With r²SCAN+rVV10, we obtain for ZrVSe4 (space group C2/m, monoclinic) a density of electronic states at ε_F of 0.26 per eV per atom.
Calculations on CoCuAs (space group P4/nmm, tetragonal) with DFT-PBEsol yield an enthalpy of formation of -0.14 eV/atom.